Formula & Symmetry & Method & Remark & Result \\
\hline
NbSBr & R3m, No. 160 & optB86b-vdW & - & net magnetisation per formula unit 0.00 Bohr magnetons \\
MgNiO$_2$ & P4/mmm, No. 123 & r²SCAN & other calculations of this phase find no net moment & magnetic moment 2.0 μB/formula unit \\
TaRe$_2$P$_2$ & Pmm2, No. 25 & GGA-PBE & - & total magnetic moment 0.00 μB per formula unit \\
TaMoCo5Ni & P4/mmm & PBEsol+SOC & another spin order may be lower & total magnetic moment per formula unit 1.01 μB \\
L21 Co$_2$FeIn & - & GGA-PBE & - & total magnetic moment per formula unit 5.10 μB \\
MnCo$_3$Ga$_2$ & Cmmm, No. 65 & r²SCAN & - & total magnetic moment 0.00 μB/formula unit \\
B33 HfPt & Cmcm & r²SCAN & - & net moment per formula unit 0.00 μB \\
L10 iron palladium & - & WC & - & magnetic moment 3.23 μB per formula unit \\
Ca$_3$Zn$_3$Al$_{10}$Te$_{20}$ & P1, No. 1 & r²SCAN & - & magnetic moment 0.00 μB/formula unit \\
layered perovskite Sr$_2$VO$_4$ & - & r2SCAN+U & - & magnetic moment per formula unit 0.00 μB \\
Mo$_2$AsP$_3$ & Cm, No. 8 & r²SCAN & - & total magnetic moment 0.00 μB per formula unit \\
TaReSb & F$\bar{4}$3m, No. 216 & GGA-PBE & - & total spin moment per formula unit 0.00 μB \\
MnWSe4 & P2/c & GGA-PBEsol & another spin order may be lower & total magnetic moment per formula unit 1.58 μB \\
VO$_2$ (vanadium dioxide) & P3$_1$21, No. 152 & GGA-PBEsol & another spin order may be lower & total spin moment 1.00 μB per formula unit \\
FeNbO3 & Cmcm & r²SCAN & another spin order may be lower & total magnetic moment 3.04 μB per formula unit \\
KFeGeO$_4$ & P6$_3$, No. 173 & r2SCAN+U & - & net magnetic moment 0.00 μB/formula unit \\
Sr$_2$Ti$_3$SnO$_9$ & Pm, No. 6 & r²SCAN & - & magnetic moment per formula unit 0.00 μB \\
Cu$_{10}$AlCo & P$\bar{6}$2m, No. 189 & optB86b-vdW+SOC & another spin order may be lower & magnetic moment per formula unit 1.30 μB \\
Fe$_3$InO$_6$ & Cm, No. 8 & r2SCAN+U & - & total magnetic moment 5.0 μB per formula unit \\
Rb2KRuOF5 & I4mm & r²SCAN & - & magnetic moment per formula unit 0.00 μB \\
NbVFe$_2$ & P4/mmm, No. 123 & DFT-LDA & - & magnetic moment 0.00 μB per formula unit \\
Li$_4$Sr$_4$Sb$_3$As & Pm, No. 6 & r2SCANh & - & total spin moment per formula unit 0.00 μB \\
CsScW$_2$O$_8$ & P$\bar{3}$m1, No. 164 & r²SCAN & - & net magnetic moment 0.00 μB/formula unit \\
BaMgSnS$_4$ & Cc, No. 9 & GGA-PBE & - & magnetic moment 0.00 μB/formula unit \\